DFT results

formula & space group & method & result \\
\hline
PdTl6 & P4/mmm & DFT-r2SCAN & unit cell volume 195.4 Å³; number of atoms in the cell 7; volume per atom 27.92 Å³ \\
Cs2KMoBrCl5 & I4mm & optPBE-vdW & unit cell volume 658.8 Å³; number of formula units Z 2 \\